DFT results

With PBEsol, we obtain for FeGeF6 (#148) (remark: another spin order may be lower) a magnetic moment per formula unit of 4.0 μB. Calculations on iron niobium iodide (FeNbI6) (#5) with r2SCAN+U+rVV10 yield a magnetic moment per formula unit of 3.00 μB. Calculations on silver cadmium bromide (Ag2CdBr4) (#74) with r2SCAN yield a magnetic moment per formula unit of 0.00 μB. Calculations on Co2RuCu (P-6m2) with LDA (remark: another spin order may be lower) yield a magnetic moment per formula unit of 2.35 μB. Calculations on intermetallic Co3CuSn4 (#156) with HISS (remark: another spin order may be lower) yield a magnetic moment per formula unit of 5.64 μB. With r2SCAN+rVV10, we obtain for copper hafnium tin oxide (CuHfSnO5) (#9) a magnetic moment per formula unit of 1.00 μB. With r2SCAN, we obtain for intermetallic LaScZr (#160) a magnetic moment per formula unit of 0.00 μB. With WC, we obtain for intermetallic FeRh (#51) (remark: not the ground state) a magnetic moment per formula unit of 1.74 μB.